* ZrHf3N4 (Cmmm): PET-OMat-S (machine-learned potential) unit cell volume 188.4 Å³, number of atoms in the cell 16, volume per atom 11.77 Å³
* CuInTe2 (R3m): DFT (r2SCAN) unit cell volume (hexagonal axes) 363.4 Å³, number of formula units Z 3
* Li3H3I2ClBr3 (Cm): DFT (PBEsol) unit cell volume (Z = 2) 587.4 Å³, volume per atom 24.48 Å³
* Ti2ZrSi2 (P4/mbm): DFT (r2SCAN) unit cell volume (10 atoms) 162.9 Å³